Calculated properties

TaFeNiAl (F-43m, #216) was studied in r2SCAN, where its conventional cell volume equals 210.5 Å³ and its number of formula units Z equals 4.